Simulation summary

[RPBE] Zr6NiTe2 (P-62m): unit-cell volume = 196.1 Å³, number of atoms in the cell = 9
[r2SCAN+rVV10] C2H4N12 (P21/c): unit-cell volume = 374.8 Å³, number of formula units Z = 2
[PBEsol] zinc tin nitride (ZnSnN2) (P3m1, No. 156): unit-cell volume (4 atoms) = 53.78 Å³
[r2SCAN] Pb3ZnS4 (P-43m, No. 215): unit-cell volume (8 atoms) = 247.9 Å³
[r2SCAN] Fe2Al (P-3m1, No. 164): unit-cell volume (Z = 1) = 36.96 Å³
[r2SCAN] MgGa2SiN4 (I-42m, No. 121): unit-cell volume (16 atoms) = 175.2 Å³
[PBE] Sc3AlN4 (C2/m): unit-cell volume (16 atoms) = 172.6 Å³
[r2SCAN] WMoN2 (P3m1, No. 156): unit-cell volume = 46.78 Å³, number of formula units Z = 1
[r2SCAN+rVV10] Sc2TiB6 (P6/mmm, No. 191): unit-cell volume = 85.58 Å³, number of atoms in the cell = 9
[r2SCAN] Zr2Nb4TaMoGe4 (I4mm, No. 107): unit-cell volume (24 atoms) = 423.0 Å³
[PET-MAD-S 1.6 (machine-learned potential)] AlN (F-43m): unit-cell volume (8 atoms) = 83.51 Å³, volume per atom = 10.44 Å³
[PBEsol] D022 TaAl3 (I4/mmm): unit-cell volume = 124.8 Å³, number of formula units Z = 2, volume per atom = 15.60 Å³